Computed values

MgCoB in P4/nmm; r²SCAN; cell volume V (6 atoms) 69.27 Å³; volume per atom 11.55 Å³
Zn2InSbO6 in R3; r²SCAN; unit cell volume (hexagonal axes) 341.4 Å³; number of atoms in the cell 30
WCuSi2 in I4/mmm; r²SCAN; unit cell volume 104.6 Å³; number of formula units Z 2
Si2CP4 in Aea2; HSE; unit cell volume 582.2 Å³; number of atoms in the cell 28; volume per atom 20.79 Å³
PbFCl-type NdSF; PET-OMat-S+D3(BJ) (machine-learned potential); unit-cell volume (6 atoms) 106.3 Å³
Pb2SeTe in R-3m; GGA-PBEsol; volume of the unit cell (hexagonal axes) 376.2 Å³; number of atoms in the cell 12
PtPdSi in P-62m; PET-OMAD-S (machine-learned potential); conventional cell volume (Z = 3) 127.6 Å³
InGa2Al3As3P3 in P1; PET-OMAD-S (machine-learned potential); cell volume V 536.3 Å³; number of formula units Z 2